At the r²SCAN level, SrCa4Zn5 in P4/mmm shows an ε_2^inter(3 eV) of 5.3 and an ε_2^inter(5 eV) of 4.2. According to r²SCAN, Dy3Pd2Ga9 in Immm has an ε_2^inter(0.5 eV) of 64, an ε_2^inter(0.75 eV) of 42, an ε_2^inter(1 eV) of 32, an ε_2^inter(1.25 eV) of 33, an ε_2^inter(1.5 eV) of 33 and an ε_2^inter(2 eV) of 34. According to HSE, HfNbMoN3 in P312 has a softest optical mode frequency at q = 0 (negative if unstable) of 122.0 cm-1. According to r²SCAN, HfMnAs2 in P-3m1 has a d(log moment)/d(log volume) of 0.56 and a bulk modulus −V(∂P/∂V) of 91.0 GPa.